{"compound": "Ca2 Nb1 O6 Ti1", "space_group": "P4/mmm", "method": "MACE-MPA-0 (machine-learned potential)", "volume of the conventional unit cell (Z = 1) [Å³]": 125.3}
{"compound": "CaLa2YSe4", "space_group": "P2/m", "method": "r²SCAN+rVV10", "volume of the conventional unit cell (Z = 1) [Å³]": 209.8}
{"compound": "Mg1 S2 Zn1", "space_group": "Cm", "method": "DFT (r2SCAN)", "volume of the conventional unit cell [Å³]": 673.8, "number of formula units Z": 8}
{"compound": "Mg2 Sc2 Te5", "space_group": "P3̄m1", "method": "r²SCAN+rVV10", "volume of the conventional unit cell (Z = 1) [Å³]": 286.5, "volume per atom [Å³]": 31.83}